First-principles data

Within MACE-MPA-0 (machine-learned potential), ZrZnAg [P4/nmm] is found to have a unit cell volume of 111.7 Å³ and a number of formula units Z of 2. Within GGA-PBEsol, NiCd4 [Im-3m, cubic] (remark: doubtful) is found to have a unit cell volume of 213.5 Å³ and a number of atoms in the cell of 10. ScPd6Sn [P4/mmm] was studied in r2SCAN meta-GGA, where its unit cell volume equals 126.8 Å³ and its number of atoms in the cell equals 8. Sc7P3 [P63mc, hexagonal] was studied in GGA-PBEsol, where its volume of the unit cell (Z = 2) equals 380.4 Å³. Within MACE-MPA-0 (machine-learned potential), PdAuIn4Sb4 [C222, orthorhombic] is found to have a volume of the conventional unit cell of 517.2 Å³ and a number of formula units Z of 2. Heusler ZrCu2Al was studied in GGA-PBEsol, where its cell volume V (Z = 4) equals 235.5 Å³ and its volume per atom equals 14.72 Å³. Ti2VMoC4 [C2/m, monoclinic] was studied in HSE06 hybrid DFT, where its unit cell volume (16 atoms) equals 154.0 Å³ and its volume per atom equals 9.628 Å³. Within GGA-PBEsol, InGa3P2Sb2 [P-4m2, tetragonal] is found to have a unit cell volume of 203.9 Å³ and a number of atoms in the cell of 8. LaRu2Ge2N [Fmmm, orthorhombic] was studied in PET-OMat-S (machine-learned potential), where its volume of the conventional unit cell (24 atoms) equals 424.3 Å³. chalcopyrite CdGeAs2 [I-42d] was studied in r2SCAN+rVV10, where its volume of the conventional unit cell equals 398.7 Å³ and its number of atoms in the cell equals 16. Within N12, ScMgAg2Au3 [C2] is found to have a unit cell volume of 255.1 Å³ and a number of atoms in the cell of 14. MnCu5P [P4/mmm, tetragonal] was studied in MACE-MPA-0 (machine-learned potential), where its unit cell volume (7 atoms) equals 92.17 Å³ and its volume per atom equals 13.17 Å³.